formula  space group  functional  result
SiSn  P63mc  PET-OMat-S (machine-learned potential)  unit cell volume (8 atoms) 223.8 Å³
NaLiTeO4  I-4  B3LYP  unit cell volume 235.7 Å³; number of atoms in the cell 14
Cd2Zn3Te5  No. 160  DFT-LDA  unit cell volume (hexagonal axes) 892.4 Å³; number of formula units Z 3
LuGaAl2O6  R3  SevenNet-0 (machine-learned potential)  unit cell volume (hexagonal axes) 305.7 Å³; number of formula units Z 3
Cs2Pd9Pt4Rh2Te30  P-3  r2SCAN+rVV10  unit cell volume 1368 Å³; number of atoms in the cell 47
Nb5N6  No. 193  revTPSS  unit cell volume (22 atoms) 243.3 Å³; volume per atom 11.06 Å³
SrRu2GeAs  No. 107  GAM  unit cell volume (Z = 2) 196.0 Å³
protactinium tetrabromide  No. 141  r2SCAN meta-GGA  unit cell volume (20 atoms) 643.3 Å³; volume per atom 32.17 Å³